CaCuSF (space group P4/nmm) by HSE -> calculated band-gap energy 2.98 eV